First-principles data

ordered SnSe0.5S1.5 (Pm) was studied in r²SCAN+rVV10 (remark: the crystal is unstable), where its energy liberated on incorporation of O2 equals 4.61 eV per molecule.

Within r²SCAN, Er2NiSb2 (R3m) (remark: the crystal is unstable) is found to have an energy liberated on incorporation of O2 of 10.09 eV per molecule.

IrAsTe (P213) (species: O2, start: crystal) was studied in r²SCAN, where its energy liberated on incorporation of O2 equals 2.90 eV per molecule and its first-step gravimetric O2 capacity equals 6.1 %.

Within r²SCAN, I-Cu2WS4 (I-42m) (remark: the crystal is unstable) is found to have an energy liberated on incorporation of O2 of 4.39 eV per molecule.